When IrTlLi6O6 (#166) is calculated with r2SCAN shifted to the HSE06 gap, the calculated energy difference ΔE (absorption onset minus band gap) is 0.09 eV, the lowest photon energy with direct absorption coefficient α_dir ≥ 10 μm⁻¹ is 1.63 eV, the coefficient of direct absorption for 589 nm light is 10 per μm and the maximum theoretical PV efficiency for a 0.5-micrometer-thick absorber (direct absorption only) is 26.1 %.
We ran r2SCAN shifted to the HSE06 gap on InTlO3 (#148) and found that its calculated energy difference ΔE (absorption onset minus band gap) is 0.54 eV, its lowest photon energy with direct absorption coefficient α_dir ≥ 10 μm⁻¹ is 2.56 eV, its coefficient of direct absorption for 589 nm light is 5.0 per μm and its maximum theoretical PV efficiency for a 0.5-micrometer-thick absorber (direct absorption only) is 20.7 %.
We ran r2SCAN+U shifted to the HSE06 gap on FeCuAsO6 (#15) and found that its calculated energy difference ΔE (absorption onset minus band gap) is 0.01 eV, its lowest photon energy with direct absorption coefficient α_dir ≥ 10 μm⁻¹ is 2.30 eV, its coefficient of direct absorption for 589 nm light is 0.00 per μm and its maximum theoretical PV efficiency for a 0.5-micrometer-thick absorber (direct absorption only) is 18.9 %.
When LaPrGeCl2 (P3m1) is calculated with r2SCAN+rVV10 shifted to the HSE06 gap (remark: 4f levels left out), the calculated energy difference ΔE (absorption onset minus band gap) is 0.28 eV, the lowest photon energy with direct absorption coefficient α_dir ≥ 10 μm⁻¹ is 1.02 eV, the coefficient of direct absorption for 589 nm light is 32 per μm and the maximum theoretical PV efficiency for a 0.5-micrometer-thick absorber (direct absorption only) is 15.2 %.
We ran r2SCAN+rVV10 shifted to the HSE06 gap on C13H11Br2NO3S2 (#2) and found that its calculated energy difference ΔE (absorption onset minus band gap) is 0.03 eV, its lowest photon energy with direct absorption coefficient α_dir ≥ 10 μm⁻¹ is 2.54 eV, its coefficient of direct absorption for 589 nm light is 0.00 per μm and its maximum theoretical PV efficiency for a 0.5-micrometer-thick absorber (direct absorption only) is 11.7 %.
When Tm3CeK3S8 (#166) is calculated with r2SCAN+rVV10 shifted to the HSE06 gap (remark: 4f levels left out), the calculated energy difference ΔE (absorption onset minus band gap) is 0.36 eV, the lowest photon energy with direct absorption coefficient α_dir ≥ 10 μm⁻¹ is 3.16 eV, the coefficient of direct absorption for 589 nm light is 0.00 per μm and the maximum theoretical PV efficiency for a 0.5-micrometer-thick absorber (direct absorption only) is 6.5 %.
We ran r2SCAN+rVV10 shifted to the HSE06 gap on UI2Cl (#63) and found that its calculated energy difference ΔE (absorption onset minus band gap) is 0.04 eV, its lowest photon energy with direct absorption coefficient α_dir ≥ 10 μm⁻¹ is 1.93 eV and its maximum theoretical PV efficiency for a 0.5-micrometer-thick absorber (direct absorption only) is 26.9 %.
When KNaSnS3 (Cmcm) is calculated with r2SCAN+rVV10 shifted to the HSE06 gap, the calculated energy difference ΔE (absorption onset minus band gap) is 0.31 eV, the lowest photon energy with direct absorption coefficient α_dir ≥ 10 μm⁻¹ is 4.11 eV, the coefficient of direct absorption for 589 nm light is 0.057 per μm and the maximum theoretical PV efficiency for a 0.5-micrometer-thick absorber (direct absorption only) is 14.5 %.
When U2AgNa2Se6 (#12) is calculated with r2SCAN+rVV10 shifted to the HSE06 gap, the calculated energy difference ΔE (absorption onset minus band gap) is 0.00 eV, the coefficient of direct absorption for 589 nm light is 8.1 per μm and the maximum theoretical PV efficiency for a 0.5-micrometer-thick absorber (direct absorption only) is 14.6 %.
We ran r2SCAN+rVV10 shifted to the HSE06 gap on SnSbS2Cl (#11) and found that its calculated energy difference ΔE (absorption onset minus band gap) is 0.12 eV, its lowest photon energy with direct absorption coefficient α_dir ≥ 10 μm⁻¹ is 1.83 eV and its maximum theoretical PV efficiency for a 0.5-micrometer-thick absorber (direct absorption only) is 26.1 %.
We ran r2SCAN+U shifted to the HSE06 gap on MoMgLa2O6 (#2) and found that its calculated energy difference ΔE (absorption onset minus band gap) is 0.36 eV, its lowest photon energy with direct absorption coefficient α_dir ≥ 10 μm⁻¹ is 3.58 eV, its coefficient of direct absorption for 589 nm light is 0.92 per μm and its maximum theoretical PV efficiency for a 0.5-micrometer-thick absorber (direct absorption only) is 7.8 %.
We ran r2SCAN+rVV10 shifted to the HSE06 gap on Tl3LiO2 (#12) and found that its calculated energy difference ΔE (absorption onset minus band gap) is 0.23 eV, its lowest photon energy with direct absorption coefficient α_dir ≥ 10 μm⁻¹ is 2.10 eV, its coefficient of direct absorption for 589 nm light is 10 per μm and its maximum theoretical PV efficiency for a 0.5-micrometer-thick absorber (direct absorption only) is 26.1 %.